DFT results

PET-OMat-S (machine-learned potential) predicts that the Fe-Co compound Fe₄Co (space group No. 12) has a conventional cell volume (Z = 2) of 115.0 Å³.